Calculated properties

AuLaSb2 (space group P4/nmm, no. 129), mobile holes (h⁺)
functional: HSE06 + SOC
S (600 K, doping 1e+21 cm⁻³): -32 μV K⁻¹

Ba3Sn2 (space group P43212), holes
functional: HSE06 + SOC
S (600 K, doping 1e+18 cm⁻³): 384 μV K⁻¹
S (600 K, doping 1e+19 cm⁻³): 507 μV K⁻¹
S (600 K, doping 1e+20 cm⁻³): 315 μV K⁻¹
S (600 K, doping 1e+21 cm⁻³): 123 μV K⁻¹

Na5P3O10 (space group C2/c, no. 15), electron carriers
functional: r2SCAN + SOC
S (600 K, doping 1e+18 cm⁻³): -498 μV K⁻¹
S (600 K, doping 1e+19 cm⁻³): -302 μV K⁻¹
S (600 K, doping 1e+20 cm⁻³): -127 μV K⁻¹

SrZrGeO5 (space group C2/c), holes
functional: r2SCAN + SOC
S (600 K, doping 1e+18 cm⁻³): 741 μV K⁻¹
S (600 K, doping 1e+19 cm⁻³): 542 μV K⁻¹
S (600 K, doping 1e+20 cm⁻³): 343 μV K⁻¹
S (600 K, doping 1e+21 cm⁻³): 140 μV K⁻¹

GaCuTeS (space group Cc, no. 9), electron carriers
functional: r2SCAN + SOC
S (600 K, doping 1e+18 cm⁻³): -340 μV K⁻¹
S (600 K, doping 1e+19 cm⁻³): -168 μV K⁻¹
S (600 K, doping 1e+20 cm⁻³): -108 μV K⁻¹

ZrAlCuS4 (space group Imma, no. 74), mobile holes (h⁺)
functional: r2SCAN + SOC
remark: The undoped crystal's own electrons and holes change the coefficient by 10 μV/K or more up to 10¹⁸ per cm³ at 300 K, up to 10¹⁹ at 600 K and up to 10²⁰ at 900 K, and the second set's often at heavier doping and lower temperature too. Those values, of which some even have their sign reversed, hang on the gap, and on giving electrons and holes the same relaxation time. r2SCAN usually makes a gap too narrow. HSE06 gives these bands a gap of 0.86 eV
S (600 K, doping 1e+18 cm⁻³): -39 μV K⁻¹
S (600 K, doping 1e+19 cm⁻³): 208 μV K⁻¹
S (600 K, doping 1e+20 cm⁻³): 266 μV K⁻¹
S (600 K, doping 1e+21 cm⁻³): 102 μV K⁻¹

ordered Mg0.5Zn0.5Te (space group R3m, no. 160), electron carriers
functional: r2SCAN + SOC
S (600 K, doping 1e+18 cm⁻³): -345 μV K⁻¹
S (600 K, doping 1e+19 cm⁻³): -164 μV K⁻¹
S (600 K, doping 1e+20 cm⁻³): -59 μV K⁻¹

BeZnTe2 (space group Pmn2_1, no. 31), mobile holes (h⁺)
functional: r2SCAN + SOC
S (600 K, doping 1e+18 cm⁻³): 496 μV K⁻¹
S (600 K, doping 1e+19 cm⁻³): 303 μV K⁻¹
S (600 K, doping 1e+20 cm⁻³): 146 μV K⁻¹
S (600 K, doping 1e+21 cm⁻³): 54 μV K⁻¹